Task: estimate the DFT-r2SCAN result for DyNi2Si2 (I4/mmm).
Answer: ΔE_hull 0.0 meV/atom, DOS at the Fermi level 0.60 per eV per atom, bare electronic specific heat coefficient γ 7.10 mJ/(mol K²) and calculated density 7.59 g/cc